Simulation summary

## amorphous Co50Fe21Zr17Nb12
DFT-r2SCAN results
remark: a learned potential made the glass; this method failed its lab check
vibrational thermal conductivity κ_vib (300 K): 0.75 W/(m K)

## amorphous Co63Zr14Ta12Fe11
DFT-r2SCAN results
remark: a learned potential made the glass; some cells are partly ordered; this method failed its lab check
vibrational thermal conductivity κ_vib (300 K): 0.67 W/(m K)